Simulation summary

We ran r2SCAN meta-GGA on TiRhGe (Ima2) and found that its unit cell volume is 537.8 Å³ and its number of atoms in the cell is 36.
We ran SevenNet-l3i5 (machine-learned potential) on CeSi (Pnma) and found that its cell volume (8 atoms) is 185.2 Å³ and its volume per atom is 23.16 Å³.
We ran DFT (PBEsol) on Al2NP (P-3m1) and found that its cell volume V is 46.57 Å³ and its number of atoms in the cell is 4.
We ran r2SCAN meta-GGA on AgRuF6 (P42/mcm) and found that its cell volume (16 atoms) is 221.0 Å³.